monoclinic Ti₅InSe₈ (space group C2/m, no. 12) / DFT-r2SCAN / free-carrier plasma frequency 1.35 eV / root-mean-square Fermi velocity 2.16 ×10⁵ m/s / λ × ρ_0 64.5 ×10⁻¹⁶ Ω m² / ω_p,min 0.62 eV / plasma frequency along the direction where it is highest 2.07 eV / resistivity scaling figure of merit ρλ for the best axis 29.9 ×10⁻¹⁶ Ω m²
orthorhombic AlZnNb (space group Imma, no. 74) / DFT-r2SCAN / free-carrier plasma frequency 2.25 eV / root-mean-square Fermi velocity 5.13 ×10⁵ m/s / λ × ρ_0 52.0 ×10⁻¹⁶ Ω m² / ω_p,min 2.10 eV / plasma frequency along the direction where it is highest 2.35 eV / resistivity scaling figure of merit ρλ for the best axis 48.1 ×10⁻¹⁶ Ω m²
orthorhombic In₄AuCa (space group Pmma, no. 51) / DFT-r2SCAN / free-carrier plasma frequency 4.85 eV / root-mean-square Fermi velocity 7.54 ×10⁵ m/s / λ × ρ_0 16.7 ×10⁻¹⁶ Ω m² / ω_p,min 4.46 eV / plasma frequency along the direction where it is highest 5.06 eV / resistivity scaling figure of merit ρλ for the best axis 15.5 ×10⁻¹⁶ Ω m²
monoclinic MoV₉ (space group C2/m, no. 12) / DFT-r2SCAN / free-carrier plasma frequency 4.52 eV / root-mean-square Fermi velocity 2.93 ×10⁵ m/s / ω_p,min 4.26 eV / plasma frequency along the direction where it is highest 4.71 eV
hexagonal Ag₂Ni₃Ba (space group P6/mmm, no. 191) / DFT-r2SCAN / free-carrier plasma frequency 3.26 eV / root-mean-square Fermi velocity 2.89 ×10⁵ m/s / λ × ρ_0 17.8 ×10⁻¹⁶ Ω m² / ω_p,min 2.91 eV / plasma frequency along the direction where it is highest 3.86 eV / resistivity scaling figure of merit ρλ for the best axis 13.6 ×10⁻¹⁶ Ω m²
Sr3Zn2Ge2 (space group C2/m) / DFT-r2SCAN / free-carrier plasma frequency 2.62 eV / root-mean-square Fermi velocity 3.96 ×10⁵ m/s / λ × ρ_0 31.3 ×10⁻¹⁶ Ω m² / ω_p,min 1.77 eV / plasma frequency along the direction where it is highest 3.08 eV / resistivity scaling figure of merit ρλ for the best axis 22.0 ×10⁻¹⁶ Ω m²
cubic InCu₆Y₁₂ (space group Im-3, no. 204) / DFT-r2SCAN / free-carrier plasma frequency 1.58 eV / root-mean-square Fermi velocity 2.43 ×10⁵ m/s / λ × ρ_0 50.3 ×10⁻¹⁶ Ω m²
orthorhombic CuTi₂B₂ (space group Cmmm, no. 65) / DFT-r2SCAN / free-carrier plasma frequency 3.93 eV / root-mean-square Fermi velocity 4.26 ×10⁵ m/s / λ × ρ_0 14.0 ×10⁻¹⁶ Ω m² / ω_p,min 3.21 eV / plasma frequency along the direction where it is highest 4.68 eV / resistivity scaling figure of merit ρλ for the best axis 9.79 ×10⁻¹⁶ Ω m²
monoclinic TiCrTe₄ (space group P2/m, no. 10) / r2SCAN+rVV10 / free-carrier plasma frequency 2.59 eV / root-mean-square Fermi velocity 4.54 ×10⁵ m/s / λ × ρ_0 35.4 ×10⁻¹⁶ Ω m² / ω_p,min 1.72 eV / plasma frequency along the direction where it is highest 3.59 eV / resistivity scaling figure of merit ρλ for the best axis 19.8 ×10⁻¹⁶ Ω m²
rhombohedral Zn₃RuLa₂ (space group R-3m, no. 166) / DFT-r2SCAN / free-carrier plasma frequency 4.16 eV / root-mean-square Fermi velocity 4.00 ×10⁵ m/s / λ × ρ_0 12.4 ×10⁻¹⁶ Ω m² / ω_p,min 3.54 eV / plasma frequency along the direction where it is highest 4.44 eV / resistivity scaling figure of merit ρλ for the best axis 11.4 ×10⁻¹⁶ Ω m²
orthorhombic Pd₃Ni₂Co (space group Pmmn, no. 59) / DFT-r2SCAN / free-carrier plasma frequency 5.47 eV / root-mean-square Fermi velocity 4.73 ×10⁵ m/s / λ × ρ_0 9.82 ×10⁻¹⁶ Ω m² / ω_p,min 4.92 eV / plasma frequency along the direction where it is highest 6.20 eV / resistivity scaling figure of merit ρλ for the best axis 7.36 ×10⁻¹⁶ Ω m²
tetragonal Zn₂LaBa (space group P4/mmm, no. 123) / DFT-r2SCAN / free-carrier plasma frequency 4.04 eV / root-mean-square Fermi velocity 5.58 ×10⁵ m/s / λ × ρ_0 17.5 ×10⁻¹⁶ Ω m² / ω_p,min 3.20 eV / plasma frequency along the direction where it is highest 4.40 eV / resistivity scaling figure of merit ρλ for the best axis 15.0 ×10⁻¹⁶ Ω m²
tetragonal ZnIrMg₆ (space group I4/mmm, no. 139) / DFT-r2SCAN / free-carrier plasma frequency 5.94 eV / root-mean-square Fermi velocity 9.42 ×10⁵ m/s / λ × ρ_0 13.6 ×10⁻¹⁶ Ω m² / ω_p,min 4.33 eV / plasma frequency along the direction where it is highest 6.59 eV / resistivity scaling figure of merit ρλ for the best axis 11.2 ×10⁻¹⁶ Ω m²
MnCo6As4 (space group P-6m2) / DFT-r2SCAN / free-carrier plasma frequency 2.81 eV / root-mean-square Fermi velocity 3.01 ×10⁵ m/s / λ × ρ_0 23.0 ×10⁻¹⁶ Ω m² / ω_p,min 2.79 eV / plasma frequency along the direction where it is highest 2.85 eV / resistivity scaling figure of merit ρλ for the best axis 20.6 ×10⁻¹⁶ Ω m²
orthorhombic iron(IV) chloride (space group Cmmm, no. 65) / r2SCAN+U+rVV10 / free-carrier plasma frequency 1.92 eV / root-mean-square Fermi velocity 2.82 ×10⁵ m/s / λ × ρ_0 46.7 ×10⁻¹⁶ Ω m² / ω_p,min 0.41 eV / plasma frequency along the direction where it is highest 2.88 eV / resistivity scaling figure of merit ρλ for the best axis 27.9 ×10⁻¹⁶ Ω m²
CaScAgIn (space group F-43m) / DFT-r2SCAN / free-carrier plasma frequency 4.49 eV / root-mean-square Fermi velocity 5.71 ×10⁵ m/s / λ × ρ_0 14.5 ×10⁻¹⁶ Ω m²
LaPt3Ge (space group P4mm) / DFT-r2SCAN / free-carrier plasma frequency 4.40 eV / root-mean-square Fermi velocity 4.77 ×10⁵ m/s / λ × ρ_0 13.7 ×10⁻¹⁶ Ω m² / ω_p,min 3.92 eV / plasma frequency along the direction where it is highest 5.23 eV / resistivity scaling figure of merit ρλ for the best axis 10.7 ×10⁻¹⁶ Ω m²
CoPt5 (space group Cmmm) / DFT-r2SCAN / free-carrier plasma frequency 5.61 eV / root-mean-square Fermi velocity 4.22 ×10⁵ m/s / λ × ρ_0 7.81 ×10⁻¹⁶ Ω m² / ω_p,min 4.95 eV / plasma frequency along the direction where it is highest 6.06 eV / resistivity scaling figure of merit ρλ for the best axis 6.87 ×10⁻¹⁶ Ω m²
orthorhombic Au₅AgBa₆ (space group Immm, no. 71) / DFT-r2SCAN / free-carrier plasma frequency 4.76 eV / root-mean-square Fermi velocity 5.82 ×10⁵ m/s / λ × ρ_0 13.3 ×10⁻¹⁶ Ω m² / ω_p,min 4.73 eV / plasma frequency along the direction where it is highest 4.81 eV / resistivity scaling figure of merit ρλ for the best axis 12.9 ×10⁻¹⁶ Ω m²
monoclinic NiMnSi₂ (space group P2₁, no. 4) / DFT-r2SCAN / free-carrier plasma frequency 1.19 eV / root-mean-square Fermi velocity 1.99 ×10⁵ m/s / λ × ρ_0 75.0 ×10⁻¹⁶ Ω m² / ω_p,min 0.80 eV / plasma frequency along the direction where it is highest 1.64 eV / resistivity scaling figure of merit ρλ for the best axis 43.9 ×10⁻¹⁶ Ω m²
YNi3Al2 (space group P6/mmm) / DFT-r2SCAN / free-carrier plasma frequency 4.25 eV / root-mean-square Fermi velocity 4.55 ×10⁵ m/s / λ × ρ_0 14.3 ×10⁻¹⁶ Ω m² / ω_p,min 1.93 eV / plasma frequency along the direction where it is highest 6.84 eV / resistivity scaling figure of merit ρλ for the best axis 6.02 ×10⁻¹⁶ Ω m²
orthorhombic ZnZr₃ (space group Pmma, no. 51) / DFT-r2SCAN / free-carrier plasma frequency 2.87 eV / root-mean-square Fermi velocity 3.06 ×10⁵ m/s / λ × ρ_0 20.0 ×10⁻¹⁶ Ω m² / ω_p,min 1.87 eV / plasma frequency along the direction where it is highest 3.34 eV / resistivity scaling figure of merit ρλ for the best axis 15.3 ×10⁻¹⁶ Ω m²
orthorhombic GaZn₅Ir₂ (space group Immm, no. 71) / DFT-r2SCAN / free-carrier plasma frequency 4.97 eV / root-mean-square Fermi velocity 7.44 ×10⁵ m/s / λ × ρ_0 15.7 ×10⁻¹⁶ Ω m² / ω_p,min 3.37 eV / plasma frequency along the direction where it is highest 6.75 eV / resistivity scaling figure of merit ρλ for the best axis 9.08 ×10⁻¹⁶ Ω m²
La2PdCu3Sn4 (space group P-4m2) / DFT-r2SCAN / free-carrier plasma frequency 4.28 eV / root-mean-square Fermi velocity 5.89 ×10⁵ m/s / λ × ρ_0 16.7 ×10⁻¹⁶ Ω m² / ω_p,min 3.49 eV / plasma frequency along the direction where it is highest 4.62 eV / resistivity scaling figure of merit ρλ for the best axis 14.4 ×10⁻¹⁶ Ω m²
Zr2NiAl8 (space group P4/mmm) / DFT-r2SCAN / free-carrier plasma frequency 4.44 eV / root-mean-square Fermi velocity 5.58 ×10⁵ m/s / λ × ρ_0 15.5 ×10⁻¹⁶ Ω m² / ω_p,min 3.38 eV / plasma frequency along the direction where it is highest 4.89 eV / resistivity scaling figure of merit ρλ for the best axis 13.7 ×10⁻¹⁶ Ω m²
Y6CoBi2 (space group P-62m) / r2SCAN+rVV10 / free-carrier plasma frequency 1.89 eV / root-mean-square Fermi velocity 2.64 ×10⁵ m/s / λ × ρ_0 40.4 ×10⁻¹⁶ Ω m² / ω_p,min 1.35 eV / plasma frequency along the direction where it is highest 2.65 eV / resistivity scaling figure of merit ρλ for the best axis 21.9 ×10⁻¹⁶ Ω m²
Ca2Pd3P3 (space group Immm) / DFT-r2SCAN / free-carrier plasma frequency 3.10 eV / root-mean-square Fermi velocity 5.18 ×10⁵ m/s / λ × ρ_0 27.8 ×10⁻¹⁶ Ω m² / ω_p,min 1.89 eV / plasma frequency along the direction where it is highest 3.63 eV / resistivity scaling figure of merit ρλ for the best axis 20.4 ×10⁻¹⁶ Ω m²
orthorhombic FeLa₂ (space group Pnma, no. 62) / DFT-r2SCAN / free-carrier plasma frequency 2.04 eV / root-mean-square Fermi velocity 2.38 ×10⁵ m/s / λ × ρ_0 29.8 ×10⁻¹⁶ Ω m² / ω_p,min 1.77 eV / plasma frequency along the direction where it is highest 2.24 eV / resistivity scaling figure of merit ρλ for the best axis 26.2 ×10⁻¹⁶ Ω m²
rhombohedral AmAg₃S₃ (space group R-3, no. 148) / DFT-r2SCAN / free-carrier plasma frequency 1.07 eV / root-mean-square Fermi velocity 1.45 ×10⁵ m/s / λ × ρ_0 68.2 ×10⁻¹⁶ Ω m² / ω_p,min 0.97 eV / plasma frequency along the direction where it is highest 1.23 eV / resistivity scaling figure of merit ρλ for the best axis 52.6 ×10⁻¹⁶ Ω m²
tetragonal CuMg₄Li₃ (space group P4/mmm, no. 123) / DFT-r2SCAN / free-carrier plasma frequency 6.81 eV / root-mean-square Fermi velocity 9.79 ×10⁵ m/s / λ × ρ_0 10.8 ×10⁻¹⁶ Ω m² / ω_p,min 6.46 eV / plasma frequency along the direction where it is highest 6.98 eV / resistivity scaling figure of merit ρλ for the best axis 9.83 ×10⁻¹⁶ Ω m²
orthorhombic AlAg₂BaS₄ (space group I222, no. 23) / DFT-r2SCAN / free-carrier plasma frequency 1.95 eV / root-mean-square Fermi velocity 2.75 ×10⁵ m/s / λ × ρ_0 40.8 ×10⁻¹⁶ Ω m² / ω_p,min 1.87 eV / plasma frequency along the direction where it is highest 2.10 eV / resistivity scaling figure of merit ρλ for the best axis 34.2 ×10⁻¹⁶ Ω m²
trigonal Ga₂Pd₃NiLa₂ (space group P3m1, no. 156) / DFT-r2SCAN / free-carrier plasma frequency 4.69 eV / root-mean-square Fermi velocity 5.62 ×10⁵ m/s / λ × ρ_0 13.4 ×10⁻¹⁶ Ω m² / ω_p,min 3.20 eV / plasma frequency along the direction where it is highest 5.27 eV / resistivity scaling figure of merit ρλ for the best axis 11.1 ×10⁻¹⁶ Ω m²